## MnFe7 [I4/mmm]
DFT-r2SCAN results
volume of the unit cell: 194.2 Å³
number of formula units Z: 2

## Cs2KWF6 [Fm-3m]
DFT-PBEsol results
volume of the unit cell: 762.6 Å³
number of formula units Z: 4

## SrPbBr4 [C2/m]
r2SCAN+rVV10+SOC results
volume of the unit cell: 429.2 Å³
number of atoms in the cell: 12
volume per atom: 35.77 Å³

## Sr4IrAg [C2/c]
DFT-r2SCAN results
volume of the unit cell (24 atoms): 840.5 Å³

## HfSnO4 [P21212]
MACE-MPA-0 (machine-learned potential) results
volume of the unit cell (12 atoms): 148.4 Å³

## Cd3Zn4Te7 [R3m]
DFT-HSE06 results
volume of the unit cell (hexagonal axes): 1330 Å³
number of atoms in the cell: 42
volume per atom: 31.67 Å³

## TiW2Al2 [P4/mbm]
SevenNet-l3i5 (machine-learned potential) results
remark: doubtful: it relaxed to a cell whose proportions differ from the given one's by over 8%
volume of the unit cell: 155.4 Å³
number of formula units Z: 2

## Sc2MgIn [Fm-3m]
DFT-r2SCAN results
volume of the unit cell (Z = 4): 357.3 Å³

## GaAlN2 [Pm]
MACE-MPA-0 (machine-learned potential) results
volume of the unit cell: 179.1 Å³
number of formula units Z: 4

## double perovskite Ca3WO6
DFT-r2SCAN results
volume of the unit cell (Z = 2): 256.4 Å³

## RbNaSb2O4 [C2]
DFT-r2SCAN results
volume of the unit cell: 325.6 Å³
number of atoms in the cell: 16

## GaBAsSb [Pmm2]
DFT-PBEsol results
volume of the unit cell: 81.17 Å³
number of formula units Z: 1

## LuO(OH) [Pnma]
DFT-HSE06 results
volume of the unit cell (16 atoms): 149.9 Å³
volume per atom: 9.370 Å³

## HoPtAl [Pnma]
DFT-r2SCAN results
volume of the unit cell: 231.0 Å³
number of atoms in the cell: 12

## ZrS3 [P21/m]
r2SCAN0 results
volume of the unit cell (Z = 2): 172.2 Å³

## CaFe2Se4 [Fd-3m]
DFT-PBE results
remark: not the ground state
volume of the unit cell: 1245 Å³
number of atoms in the cell: 56

## Hf3ZrO8 [I-42m]
DFT-r2SCAN results
volume of the unit cell (24 atoms): 267.6 Å³

## RhCu2Al2 [P3m1]
DFT-PBEsol results
volume of the unit cell (5 atoms): 70.97 Å³
volume per atom: 14.19 Å³

## Bi2O2Se [I4/mmm]
PET-MAD-S 1.6 (machine-learned potential) results
volume of the unit cell (10 atoms): 185.7 Å³

## Pd3AuSn6 [R-3m]
DFT-r2SCAN results
volume of the unit cell (hexagonal axes, 30 atoms): 666.4 Å³

## Cs2CuInCl6 [Fm-3m]
r2SCAN+rVV10 results
volume of the unit cell (40 atoms): 1043 Å³
volume per atom: 26.08 Å³

## BC2V6 [R-3]
SevenNet-0 (machine-learned potential) results
volume of the unit cell (hexagonal axes, 27 atoms): 299.7 Å³

## Rb2NaTlI6 [Fm-3m]
r2SCAN+rVV10 results
volume of the unit cell (Z = 4): 1734 Å³

## Sr2PtO4 [Pbam]
DFT-r2SCAN results
volume of the unit cell (Z = 2): 199.8 Å³